Calculated properties

C6H12F6O8S4Sr (C2/c)
functional: r²SCAN+rVV10
dE_g/dP: 24.5 meV/GPa
calculated band gap volume deformation potential: -0.36 eV
calculated slope of the minimum direct gap vs. ln(V/V0): -0.36 eV
modulus of hydrostatic compression: 14.8 GPa

AuN2Te (P-1)
functional: r²SCAN+rVV10
dE_g/dP: 25.7 meV/GPa
calculated band gap volume deformation potential: -0.22 eV
calculated slope of the minimum direct gap vs. ln(V/V0): -0.30 eV
modulus of hydrostatic compression: 8.8 GPa

B2S2O9 (C2)
functional: r²SCAN+rVV10
dE_g/dP: 23.0 meV/GPa
calculated band gap volume deformation potential: -0.67 eV
calculated slope of the minimum direct gap vs. ln(V/V0): -2.23 eV
modulus of hydrostatic compression: 29.3 GPa

K3AuGe4 (Pmmn)
functional: DFT (r2SCAN)
dE_g/dP: -52.4 meV/GPa
calculated band gap volume deformation potential: 1.06 eV
calculated slope of the minimum direct gap vs. ln(V/V0): 0.61 eV
modulus of hydrostatic compression: 20.1 GPa